formula & symmetry & functional & result \\
\hline
CaP & #187 & PET-MAD-S 1.6 (machine-learned potential) & unit cell volume (Z = 2) 96.81 Å³; volume per atom 24.20 Å³ \\
Ti6Al3CN2 & #12 & r²SCAN+D3(BJ) & unit cell volume (Z = 2) 316.1 Å³ \\
Ag2CdGeTe4 & I-4 & HSE06 & unit cell volume (Z = 2) 520.2 Å³ \\
Mg3Rh2 & #127 & r2SCAN & unit cell volume (Z = 2) 167.1 Å³; volume per atom 16.71 Å³ \\
AgAuTe4 & P2/c & r²SCAN+rVV10 & unit cell volume 340.3 Å³; number of formula units Z 2 \\
Bi11Sb & #156 & r²SCAN+D4 & unit cell volume 425.9 Å³; number of atoms in the cell 12 \\
Ca2N & #166 & LDA & unit cell volume (hexagonal axes, 9 atoms) 199.7 Å³ \\
Ga4SiO8 & C2/m & PBE & unit cell volume 285.6 Å³; number of formula units Z 2 \\
BiSb4S8 & F-43m & r²SCAN+rVV10 & unit cell volume (Z = 4) 1456 Å³ \\
Ni4AlGe3 & #229 & r2SCAN & unit cell volume (16 atoms) 196.0 Å³ \\
ordered MgS0.5Se0.5 & #115 & PBE & unit cell volume (4 atoms) 99.61 Å³ \\
SrCaMg4Al4N8 & #1 & r2SCAN & unit cell volume (18 atoms) 218.2 Å³ \\
Co3S4 & #227 & r²SCANh & unit cell volume 861.8 Å³; number of formula units Z 8 \\
MgMo2Pt3 & #123 & MS-B86bl & unit cell volume 90.84 Å³; number of formula units Z 1 \\
TiTa & #65 & r2SCAN & unit cell volume (20 atoms) 352.2 Å³ \\
Au2AgSb & P4/mmm & PET-MAD-S 1.6 (machine-learned potential) & unit cell volume (4 atoms) 79.10 Å³ \\
In2Al6N5As3 & #156 & r2SCAN & unit cell volume (Z = 1) 250.3 Å³ \\
Zn3N2 & #12 & HSEsol & unit cell volume 320.9 Å³; number of atoms in the cell 30 \\
ErSF & #186 & PBE & unit cell volume (12 atoms) 230.3 Å³ \\
Zr3Pt2CuIn2Sb & #38 & r2SCAN & unit cell volume 350.1 Å³; number of formula units Z 2 \\
BaBi2Sc2O7 & #155 & r2SCAN & unit cell volume (hexagonal axes, 36 atoms) 732.2 Å³ \\
In & #166 & SOGGA & unit cell volume (hexagonal axes) 225.9 Å³; number of atoms in the cell 9; volume per atom 25.10 Å³ \\
Rb2NiSb2 & #63 & r²SCAN+rVV10 & unit cell volume 663.8 Å³; number of formula units Z 4; volume per atom 33.19 Å³ \\
SrNiO3 & Pnma & r²SCAN+U & unit cell volume (Z = 4) 240.8 Å³ \\
K2HgTe2 & #12 & MACE-MPA-0+D3(BJ) (machine-learned potential) & unit cell volume 419.7 Å³; number of atoms in the cell 10; volume per atom 41.97 Å³ \\
Ni12Fe7O24 & #12 & r²SCAN+U & unit cell volume 868.6 Å³; number of formula units Z 2 \\
CuMn2WO6 & #1 & r²SCAN+U & unit cell volume (Z = 1) 113.4 Å³ \\
Al7Ta16NbO48 & #69 & r2SCAN & unit cell volume 3133 Å³; number of formula units Z 4 \\
NaBHfO4 & #82 & PBEsol & unit cell volume (Z = 2) 191.9 Å³ \\
ScAg5Si & #123 & r²SCAN+SOC & unit cell volume 128.6 Å³; number of formula units Z 1 \\
Ni4Au2Si7 & #12 & r2SCAN & unit cell volume (26 atoms) 357.8 Å³; volume per atom 13.76 Å³ \\
Ta2O5 & #59 & PBEsol & unit cell volume 193.5 Å³; number of formula units Z 2 \\